Within r2SCAN, Sn<sub>2</sub>AlSc<sub>2</sub>Li (space group Immm, No. 71) is found to have a volume of the unit cell (Z = 2) of 253.1 Å³. Within BLYP, uranium nitride (UN) (space group Fm-3m, No. 225) is found to have a volume of the unit cell of 121.8 Å³, a number of atoms in the cell of 8 and a volume per atom of 15.23 Å³. PdHfSe<sub>2</sub>Te<sub>2</sub> (space group Pm, No. 6) was studied in PBE+D3(BJ), where its volume of the unit cell (Z = 1) equals 143.7 Å³. Within r2SCAN, SnCdSeO<sub>6</sub> (space group P312, No. 149) is found to have a volume of the unit cell (Z = 1) of 109.1 Å³. Within r²SCAN+rVV10, V<sub>4</sub>InTe<sub>8</sub> (space group F-43m, No. 216) is found to have a volume of the unit cell (Z = 4) of 1422 Å³ and a volume per atom of 27.35 Å³. PdMg<sub>2</sub>O<sub>4</sub> (space group Imma, No. 74) was studied in r2SCAN, where its volume of the unit cell equals 305.2 Å³ and its number of formula units Z equals 4. Al2AsSb (space group I-42d) was studied in PET-MAD-S 1.6 (machine-learned potential), where its volume of the unit cell equals 417.1 Å³, its number of formula units Z equals 4 and its volume per atom equals 26.07 Å³. ZnFe<sub>4</sub>Sc (space group F-43m, No. 216) was studied in r2SCAN, where its volume of the unit cell equals 332.6 Å³ and its number of atoms in the cell equals 24. Li2PtP (space group P63/mmc) was studied in r2SCAN, where its volume of the unit cell equals 118.1 Å³ and its number of formula units Z equals 2. Within PBEsol, Nb<sub>14</sub>S<sub>5</sub> (space group Pnma, No. 62) is found to have a volume of the unit cell of 1216 Å³ and a number of formula units Z of 4. Within r2SCAN, V3Co3Ga2 (space group Pn-3m) is found to have a volume of the unit cell of 192.8 Å³ and a number of formula units Z of 2. Within optB88-vdW, Zn<sub>3</sub>Pt (space group P-6m2, No. 187) is found to have a volume of the unit cell of 60.68 Å³ and a number of atoms in the cell of 4. Within LDA, Ga<sub>5</sub>P<sub>2</sub>Sb<sub>3</sub> (space group Imm2, No. 44) is found to have a volume of the unit cell of 490.4 Å³, a number of formula units Z of 2 and a volume per atom of 24.52 Å³. Rb4ClF3 (space group Pm-3m) was studied in SevenNet-0 (machine-learned potential), where its volume of the unit cell equals 224.0 Å³ and its number of formula units Z equals 1. Within r²SCAN+D4, Ge<sub>2</sub>Br (space group P-3m1, No. 164) is found to have a volume of the unit cell (6 atoms) of 163.6 Å³. Within rev-vdW-DF2, scandium antimonide (ScSb) (space group P2<sub>1</sub>3, No. 198) is found to have a volume of the unit cell (Z = 4) of 187.2 Å³. chalcopyrite cadmium germanium arsenide was studied in r2SCAN, where its volume of the unit cell equals 403.4 Å³ and its number of formula units Z equals 4. Zn<sub>3</sub>Ru<sub>2</sub>Y (space group P6/mmm, No. 191) was studied in PET-OMAD-S (machine-learned potential), where its volume of the unit cell (6 atoms) equals 96.23 Å³ and its volume per atom equals 16.04 Å³. Within r2SCAN, Ta<sub>3</sub>LaSr<sub>2</sub>O<sub>11</sub> (space group Imm2, No. 44) is found to have a volume of the unit cell (Z = 2) of 476.0 Å³. Mg<sub>13</sub>Sc<sub>4</sub>Nd<sub>3</sub> (space group P4mm, No. 99) was studied in r2SCAN, where its volume of the unit cell (20 atoms) equals 495.2 Å³. CdLi<sub>4</sub>Te<sub>3</sub> (space group C222<sub>1</sub>, No. 20) was studied in r²SCAN+rVV10, where its volume of the unit cell equals 827.2 Å³ and its number of atoms in the cell equals 32. Cd<sub>2</sub>Zn<sub>2</sub>S<sub>3</sub>Se (space group P4/mmm, No. 123) was studied in MACE-MPA-0 (machine-learned potential), where its volume of the unit cell equals 157.0 Å³ and its number of formula units Z equals 1. Within r2SCAN, VTa<sub>2</sub>B<sub>6</sub> (space group P6/mmm, No. 191) is found to have a volume of the unit cell of 78.12 Å³ and a number of formula units Z of 1. KBiZrTiO6 (space group Cm) was studied in PBE, where its volume of the unit cell equals 350.8 Å³ and its number of atoms in the cell equals 20. antifluorite potassium hexachlororhenate (space group Fm-3m, No. 225) was studied in HSE06 (remark: not the ground state), where its volume of the unit cell equals 997.0 Å³ and its number of formula units Z equals 4. Within PBE, InBP<sub>2</sub> (space group P-4m2, No. 115) is found to have a volume of the unit cell (4 atoms) of 72.20 Å³. Within r²SCAN+rVV10, AlAgSiS<sub>4</sub> (space group I-4, No. 82) is found to have a volume of the unit cell (14 atoms) of 293.9 Å³ and a volume per atom of 20.99 Å³. Within rev-vdW-DF2, Cr3MnSe8 (space group R-3m) is found to have a volume of the unit cell (hexagonal axes) of 738.8 Å³, a number of formula units Z of 3 and a volume per atom of 20.52 Å³. Pd<sub>3</sub>Se<sub>4</sub> (space group C2/m, No. 12) was studied in PBEsol, where its volume of the unit cell (14 atoms) equals 264.8 Å³ and its volume per atom equals 18.92 Å³. Within r²SCAN+U+rVV10, CrFrBr<sub>3</sub> (space group C2/m, No. 12) is found to have a volume of the unit cell of 645.8 Å³ and a number of formula units Z of 4. MgCaGe (space group P4/nmm, No. 129) was studied in r²SCAN+rVV10, where its volume of the unit cell (6 atoms) equals 140.3 Å³. Nb3GaN (space group Cmcm) was studied in r2SCAN, where its volume of the unit cell (20 atoms) equals 290.2 Å³.